DFT results

Cr₃PO₇ (space group R3m, #160) | PBEsol | unit cell volume (hexagonal axes, 33 atoms) 371.5 Å³ | volume per atom 11.26 Å³
MgYNi₂P₂ (space group P-3m1, #164) | PBEsol | unit-cell volume (6 atoms) 91.46 Å³
CaCr2O4 (space group Pnma) | PBE+U | unit-cell volume 300.7 Å³ | number of formula units Z 4
NaYS2 (space group R-3m) | r2SCANh | volume of the unit cell (hexagonal axes) 271.3 Å³ | number of atoms in the cell 12 | volume per atom 22.61 Å³
K₂CdCl₄ (space group C2/m, #12) | r2SCAN+D3(BJ) (remark: doubtful: it relaxed to a cell whose proportions differ from the given one's by over 8%) | unit cell volume 368.2 Å³ | number of atoms in the cell 14
Nb₃Ta₂Mo₄ (space group P-3m1, #164) | r2SCAN-L | unit-cell volume 152.6 Å³ | number of atoms in the cell 9 | volume per atom 16.95 Å³
CdInSbTe (space group R3m, #160) | PBEsol | unit cell volume (hexagonal axes) 413.9 Å³ | number of atoms in the cell 12
SiC (space group Amm2) | non-SCC DFTB (tight binding) | unit cell volume (16 atoms) 181.2 Å³